Simulation summary

## La-Zn compound LaZn3 (No. 221)
r2SCAN results
lowest optical phonon at the zone centre (negative if imaginary): -52.29 cm⁻¹

## Bi4Th3O11I2 (No. 8)
r2SCAN+rVV10 results
density: 8.96 g/cm³
energy above competing phases: 58 meV/atom
cohesive energy: 5.72 eV/atom